With r²SCAN+rVV10, we obtain for the Mössbauer hyperfine parameters of 119Sn in orthorhombic La2Sn3Bi3 (#47) a mean isomer shift against CaSnO3 or SnO2 of 2.59 mm/s.

With DFT (r2SCAN), we obtain for the Mössbauer hyperfine parameters of 119Sn in orthorhombic CsRbMgSn (#38) a mean isomer shift against CaSnO3 or SnO2 of 2.08 mm/s.

Calculations on the Mössbauer hyperfine parameters of 119Sn in rhombohedral Ac3BiSn4O14 (#166) with DFT (r2SCAN) yield a mean isomer shift against CaSnO3 or SnO2 of 0.14 mm/s.

Calculations on the Mössbauer hyperfine parameters of 119Sn in monoclinic LiBiSn2Se4 (#10) with r²SCAN+rVV10 yield a mean isomer shift against CaSnO3 or SnO2 of 3.72 mm/s.

With r²SCAN+rVV10, we obtain for the Mössbauer hyperfine parameters of 119Sn in orthorhombic SrSn3Te4 (#65) a mean isomer shift against CaSnO3 or SnO2 of 3.65 mm/s.

With DFT (r2SCAN), we obtain for the 119Sn Mössbauer spectrum of Ba2Mg4AgSn3 (P-4m2) a mean isomer shift against CaSnO3 or SnO2 of 1.89 mm/s.

With DFT (r2SCAN), we obtain for the Mössbauer hyperfine parameters of 119Sn in monoclinic Ba5In2Sn5 (#12) a mean isomer shift against CaSnO3 or SnO2 of 2.21 mm/s.

With DFT (r2SCAN), we obtain for the Mössbauer hyperfine parameters of 119Sn in tetragonal Ba2Mg3ZnSn4 (#115) a mean isomer shift against CaSnO3 or SnO2 of 2.03 mm/s.

With r²SCAN+rVV10, we obtain for the Mössbauer hyperfine parameters of 119Sn in triclinic Ca5Sn3S11 (#2) a mean isomer shift against CaSnO3 or SnO2 of 1.33 mm/s.

Calculations on the Mössbauer hyperfine parameters of 119Sn in tetragonal Ca3YSn12 (#123) with DFT (r2SCAN) yield a mean isomer shift against CaSnO3 or SnO2 of 2.55 mm/s.

With DFT (r2SCAN), we obtain for the Mössbauer hyperfine parameters of 119Sn in orthorhombic La4ZnSn8 (#25) a mean isomer shift against CaSnO3 or SnO2 of 2.17 mm/s.

With DFT (r2SCAN), we obtain for the Mössbauer hyperfine parameters of 119Sn in tetragonal Ru4InSn6 (#121) a mean isomer shift against CaSnO3 or SnO2 of 1.95 mm/s.